First-principles data

formula, symmetry, functional, remark, result
monoclinic Sc2Co3Si5, "C2/c, #15", r²SCAN, the magnetic order is undecided, total spin moment per formula unit 0.46 μB
monoclinic Li3Mn2Cl8, "C2/m, #12", r2SCAN+U+rVV10, -, net magnetic moment 9.00 μB/formula unit
hexagonal V3PTe3, "P6_3/m, #176", r²SCAN, -, total magnetization 0.00 μB per formula unit
trigonal In4Sb2S9, "P-3c1, #165", r²SCAN, -, magnetic moment per formula unit 0.00 μB
orthorhombic MgMnTe2, "Imm2, #44", r2SCAN+rVV10, -, total magnetic moment per formula unit 0.00 μB
delafossite CoPtO2, -, r²SCAN, -, total magnetic moment per formula unit 0.00 μB
hexagonal CrVS4, "P-6m2, #187", r2SCAN+rVV10, -, total magnetic moment 1.00 μB/formula unit
monoclinic Bi2Mg8Te5, "C2, #5", r2SCAN+rVV10, -, total magnetic moment per formula unit 0.00 μB
triclinic PNS2, "P1, #1", r2SCAN+rVV10, -, total magnetization 0.00 μB per formula unit
MgVO3, C2/m, r²SCAN, -, magnetic moment 0.00 μB/formula unit
trigonal TiVGeN, "P-3m1, #164", r²SCAN, -, magnetic moment per formula unit 0.00 μB
RbAu5, P6/mmm, r²SCAN, -, magnetic moment 0.00 μB/formula unit
tetragonal CeCo9Ga4, "I4/mcm, #140", r²SCAN, -, total magnetic moment 13.11 μB/formula unit
CePt4B, P6/mmm, PBE, -, total magnetic moment per formula unit 0.08 μB
tetragonal Al2AsP, "P-4m2, #115", r²SCAN, -, magnetic moment 0.00 μB/formula unit
Cu2CoRhO4, P2/m, r²SCAN, -, total magnetic moment 0.00 μB per formula unit
Fe5Si, P-62m, OFR2, another spin order may be lower, total magnetic moment per formula unit 4.84 μB
trigonal Cs2LiRhBr6, "P-3m1, #164", r2SCAN+rVV10, -, net moment per formula unit 0.00 μB
orthorhombic La2B3C5, "Amm2, #38", PBE, -, total magnetic moment 0.00 μB per formula unit
trigonal PbTi2O6, "P-31m, #162", HSEsol, -, total magnetic moment 0.00 μB/formula unit
rhombohedral VPt2N, "R3m, #160", r²SCAN, -, magnetic moment per formula unit 0.00 μB
NdMnSi2, Cmcm, r²SCAN, 4f moments left out, magnetic moment 0.00 μB/formula unit
CrAsS2, C2/m, HSE12s, -, total spin moment 0.00 μB per formula unit
beta-Ge3N4, P63/m, HSE06, -, magnetic moment 0.00 μB/formula unit